Simulation summary

When CoNi3Si4 (space group R3, No. 146) is calculated with DFT-PBEsol, the unit cell volume (hexagonal axes, 24 atoms) is 262.3 Å³ and the volume per atom is 10.93 Å³. We ran MS2 on bismite (bismuth sesquioxide) and found that its unit cell volume (20 atoms) is 326.8 Å³ and its volume per atom is 16.34 Å³. When TiCrC2 (space group P63/mmc) is calculated with DFT (r2SCAN), the unit cell volume is 72.80 Å³ and the number of atoms in the cell is 8. We ran r2SCAN+rVV10 on Ta5C4 (space group P-3m1, No. 164) and found that its unit cell volume is 107.5 Å³, its number of atoms in the cell is 9 and its volume per atom is 11.95 Å³. We ran r2SCAN0 on CaGa4O7 (space group C2/c, No. 15) and found that its unit cell volume (Z = 4) is 639.8 Å³. We ran HSEsol on Zn5Cu4 (space group I4/mmm) and found that its unit cell volume (18 atoms) is 228.1 Å³. We ran DFT (r2SCAN) on Y2Pd2CdHgGe4 (space group C222, No. 21) and found that its unit cell volume is 391.6 Å³ and its number of atoms in the cell is 20. We ran DFT-PBE on Pd8In3Sn (space group P-6m2) and found that its unit cell volume (Z = 1) is 206.1 Å³. When Sn2Te3 (space group P1, No. 1) is calculated with SevenNet-l3i5 (machine-learned potential), the unit cell volume (Z = 2) is 343.4 Å³ and the volume per atom is 34.34 Å³. When V3Cr5C4O4 (space group Cm, No. 8) is calculated with DFT-PBEsol (remark: doubtful: the cells may be in different spin or electronic states, so their differences needn't come from the stated change), the unit cell volume (Z = 2) is 283.8 Å³. We ran PET-OMAD-S (machine-learned potential) on TaSbO5 (space group Pm, No. 6) and found that its unit cell volume (Z = 1) is 96.65 Å³. When CoNiSi2 (space group P21, No. 4) is calculated with DFT (r2SCAN), the unit cell volume is 86.07 Å³ and the number of atoms in the cell is 8. We ran DFT (r2SCAN) on Zr3CdC2Te (space group P3m1, No. 156) and found that its unit cell volume (Z = 1) is 128.0 Å³. We ran PET-OMat-S (machine-learned potential) on Mg6AgAl (space group Fmmm) and found that its unit cell volume is 667.7 Å³ and its number of formula units Z is 4. We ran DFT (r2SCAN) on Mg3Mo4N8 (space group P63/mmc, No. 194) and found that its unit cell volume is 307.5 Å³ and its number of atoms in the cell is 30. When SnPb3SeTe3 (space group R3m) is calculated with DFT-PBEsol, the unit cell volume (hexagonal axes) is 756.7 Å³, the number of atoms in the cell is 24 and the volume per atom is 31.53 Å³.